1. Ni3Mn (Cmmm): r2SCAN + SOC spin magnetisation 1.48 T [observed: Ni3Mn (Cu3Au(L1_2) type, ordered, Pm-3m): saturation magnetisation = 1.09 T (extrapolated to 0 K, highest reported value)]